{"compound": "NdBO3", "space_group": "P2_1/m, #11", "method": "r²SCAN", "volume of the unit cell [Å³]": 122.0, "number of formula units Z": 2}
{"compound": "Sc2Ga3AlN6", "space_group": "Cmmm, #65", "method": "r²SCAN", "volume of the unit cell (Z = 2) [Å³]": 239.8}
{"compound": "hexagonal WC", "method": "DFT-LDA", "volume of the unit cell (2 atoms) [Å³]": 20.32, "volume per atom [Å³]": 10.16}
{"compound": "Ti5MoN6", "space_group": "P-3m1, #164", "method": "r²SCAN", "volume of the unit cell (Z = 1) [Å³]": 114.7, "volume per atom [Å³]": 9.560}